WOsB₄ (tungsten osmium boride) (space group P6̄m2)
functional: r²SCAN
total magnetic moment: 0.00 μB per formula unit

TiV2C (space group P4/nmm)
functional: GGA-PBEsol
total magnetic moment: 0.00 μB per formula unit

Ba-Sr-Pt compound BaSr₃Pt₅ (space group Cmc2₁)
functional: r²SCAN
total magnetic moment: 0.00 μB per formula unit

GaZrF₇ (gallium zirconium fluoride) (space group Pnma)
functional: r²SCAN
total magnetic moment: 0.00 μB per formula unit

As1 Ir1 Se1 (space group R3̄)
functional: r2SCAN+rVV10
total magnetic moment: 0.00 μB per formula unit

C14 ScOs₂
functional: r²SCAN
total magnetic moment: 0.00 μB per formula unit

Cu1 Fe1 Li1 S4 Sn1 (space group Pc)
functional: r²SCAN
total magnetic moment: 0.00 μB per formula unit

FePt2Hg (space group P4/mmm)
functional: PBEsol+SOC
remark: other calculations of this phase find no net moment
total magnetic moment: 3.57 μB per formula unit